AlS₃Si in P3̄1m, No. 162
functional: r2SCAN+D3(BJ)
conduction-band effective mass: 0.43 m₀

C₇H₃ClN₂O₂ in P1̄, No. 2, external pressure of 3 GPa
functional: rVV10
remark: doubtful
directional harmonic mean hole mass ⟨1/m_h*⟩⁻¹: 4.174 m₀

CrF₆Pd in R3̄, No. 148
functional: r2SCAN+U
heat of formation: -2.23 eV/atom

Ag₅F₈Sc in I4̄, No. 82
functional: DFT-r2SCAN
elastic constant C11: 92.3 GPa
elastic constant C12: 72.3 GPa
elastic constant C13: 74.8 GPa
elastic constant C33: 118 GPa
elastic constant C44: 4.3 GPa
elastic constant C66: 8.1 GPa

F₄La₂Te(101̄4) surface in R3̄m, No. 166, outermost layer F, subsurface F and La, from the bulk band edges
functional: DFT-r2SCAN
E_vac − E_CBM: 2.54 eV

Sr2Ag2Zn3 in C2/m
functional: DFT-r2SCAN
zz component of the Sr electric-field-gradient tensor in its principal axis system: -2.50 ×10²¹ V/m²
η of the EFG at Sr: 0.68
Sr NQCC (absolute value): 18.4 MHz
highest nuclear quadrupole resonance frequency of strontium: 2.95 MHz
zz component of the Ag electric-field-gradient tensor in its principal axis system: 10.0 ×10²¹ V/m²
η of the EFG at Ag: 0.73

PtRu in P4/nmm, No. 129
functional: DFT-r2SCAN
cell volume per atom: 14.4 Å³/atom

Zn3TeS2 in I212121
functional: DFT-PBEsol
remark: without LO-TO splitting
maximum zone-center phonon frequency (no LO-TO splitting): 324 cm^-1

KRbSn2O3 in R-3m
functional: DFT-HSE06
D_calc: 4.308 g/cm³
mean nearest-neighbor separation: 2.329 Å
lattice constant a: 6.110 Å
unit-cell edge length c: 14.66 Å
average nearest-neighbor distance at the 6-coordinate K site: 3.014 Å

AtCd₂Sb in I4̄2d, No. 122
functional: r2SCAN+rVV10
calculated band-gap energy: 0.71 eV

ScGaN2 in P3m1, -4.5% uniaxial strain along [1-100], other dimensions held
functional: DFT-PBEsol
lowest q = 0 optical phonon frequency ν_opt (minus sign if imaginary): 133.4 cm^-1

Ga₀.₆Sr₀.₄O₁.₃/4H-SiC
functional: r2SCAN with hybrid band edges
remark: a learned potential made the glass
valence band discontinuity (barrier for holes): 2.395 eV

In5Bi in R32, neutral O interstitial, 24-atom cell
functional: DFT-HSE06
remark: doubtful: the cells may differ in a second way, such as a distortion that only some of them made, so their differences needn't come from the stated change
D(E) averaged from about 0.4 eV below to about 0.4 eV above E_F: 0.404 states/eV per atom

Rb4ThPu3Se8 in R-3m
functional: DFT-HSE06
calculated spin-resolved band gap (one channel): 3.22 eV

Cu2BeSiTe4 in I-42m
functional: r2SCAN+rVV10
cell volume per atom: 24.8 Å³/atom

As₂CsPa in R3̄m, No. 166
functional: r2SCAN+rVV10
mean Bader atomic volume of cesium: 38.3 Å3
mean Bader atomic volume of protactinium: 22.0 Å3
mean Bader atomic volume of arsenic: 35.4 Å3

Mn₄Ni₁₅Pd in P4/mmm, No. 123
functional: DFT-r2SCAN
heat of formation: -0.15 eV/atom

Ga₆LaZn in P4/mmm, No. 123
functional: DFT-r2SCAN
hyperbolic bandwidth: 0.00 eV
interband ε_2 averaged over 800–2500 nm: 37

wurtzite GaN in P63mc, Be on Ga's site next to interstitial F
functional: DFT-HSE06
remark: Be_Ga–F_i(+1) can rearrange into a lower defect; Be_Ga–F_i can rearrange into a lower defect; F_i can rearrange into a lower defect
binding energy E_b (energy released on pairing) for E_F at the VBM: 1.55 eV

CoCs₂FeSe₄ in Fddd, No. 70
functional: r2SCAN+rVV10
hull distance: 15 meV/atom
cohesive energy of the solid: 3.65 eV/atom
D_calc: 4.60 g/cm³

Mo₂Se₄Te₂Zr in P3m1, No. 156
functional: rev-vdW-DF2
heat of formation: -0.54 eV/atom

Nb4VN6 in P6322, double counting: fixed, bands: pbesol, kelvin: 600
functional: PBEsol+DMFT at 600 K with a fixed double counting
minimum of the magnetic-ion character at the VBM and at the CBM (DMFT, 0 if gapless or if the gap is set by a wide band): 0.00 %

Cu₂HfTiZr₂ in P4mm, No. 99
functional: DFT-r2SCAN
Im ε_inter at ħω = 3 eV: 12
Im ε_inter at ħω = 5 eV: 10

LaPt₂Y₂ in P4/mbm, No. 127
functional: DFT-r2SCAN
unscreened plasma energy of the conduction electrons: 3.04 eV
lowest plasmon excitation energy: 11.55 eV
Q_LSP (−ε′/ε″) at 633 nm: 0.33
α_s (opaque sample): 40 %
light transmittance τ_v of a 10 nm layer: 31 %
hyperbolic bandwidth: 0.00 eV

NiPt₃Sc₂ in Cmmm, No. 65
functional: DFT-r2SCAN
nearest-neighbour Sc–Pt distance: 2.68 Å
nearest-neighbour Sc–Ni distance: 2.73 Å

Li₈Se₆U in R3̄, No. 148
functional: DFT-r2SCAN
number of 6d electrons per uranium atom in filled states: 2.4
number of 5f electrons per uranium atom in filled states: 2.7
centroid of the occupied U 5f PDOS (E_VBM = 0): -0.67 eV
number of 4p electrons per selenium atom in filled states: 5.1
centroid of the occupied Se 4p PDOS (E_VBM = 0): -2.21 eV

InO₃Rh perovskite, holes
functional: HSE06 with spin–orbit coupling
300 K Seebeck coefficient when doped to 1e+18 carriers per cubic centimeter: 740 uV/K
300 K Seebeck coefficient when doped to 1e+19 carriers per cubic centimeter: 542 uV/K
300 K Seebeck coefficient when doped to 1e+20 carriers per cubic centimeter: 344 uV/K
300 K Seebeck coefficient when doped to 1e+21 carriers per cubic centimeter: 149 uV/K

AlAs₄Ga₂In in Pmm2, No. 25, +1.6% (001) biaxial strain
functional: DFT-PBEsol
lowest q = 0 optical phonon frequency ν_opt (minus sign if imaginary): 53.30 cm^-1

CoTi₈V₂ in C2/m, No. 12
functional: DFT-r2SCAN
number of 3d electrons per titanium atom in filled states: 3.0
normalized first moment of the occupied Ti 3d projected density of states about E_F: -1.40 eV
number of 3d electrons per vanadium atom in filled states: 3.9
normalized first moment of the occupied V 3d projected density of states about E_F: -1.38 eV
number of 3d electrons per cobalt atom in filled states: 7.8
normalized first moment of the occupied Co 3d projected density of states about E_F: -2.34 eV

Al₂Ga₃Zr in Cmmm, No. 65
functional: DFT-r2SCAN
Al NQCC (absolute value): 3.52 MHz
highest nuclear quadrupole resonance frequency of aluminum: 1.01 MHz

HfZr2N3 in P-6m2
functional: PET-MAD-S 1.6 (machine-learned potential)
heat of formation: -1.96 eV/atom

C2H5KN3O4PS in P-1, electrons
functional: r2SCAN with spin–orbit coupling
900 K Seebeck coefficient when doped to 1e+18 carriers per cubic centimeter: -743 uV/K
900 K Seebeck coefficient when doped to 1e+19 carriers per cubic centimeter: -545 uV/K
900 K Seebeck coefficient when doped to 1e+20 carriers per cubic centimeter: -346 uV/K
900 K Seebeck coefficient when doped to 1e+21 carriers per cubic centimeter: -137 uV/K